First-principles data

| compound | symmetry | functional | result |
|---|---|---|---|
| AlAuHf2 | No. 38 | r²SCAN | CIE 1976 lightness 72; colour parameter a* 4; CIELAB b* 3; CIE 1976 a,b chroma 5 |
| Ba2SiTe2S2 | P21/m | HSE | calculated direct band gap 2.55 eV; calculated band gap including spin-orbit coupling 2.16 eV |